DFT-r2SCAN predicts that Co3Ru2Mn (space group C2/m) (remark: another spin order may be lower) has a total spin moment of 10.57 μB per formula unit.